r²SCAN gives Mg8IrCu2 (C2/m) an elastic constant (C11) of 86.7 GPa, an elastic constant (C12) of 24.5 GPa, an elastic constant (C13) of 37.5 GPa, an elastic constant (C22) of 107 GPa, an elastic constant (C23) of 43.6 GPa and an elastic constant (C33) of 118 GPa.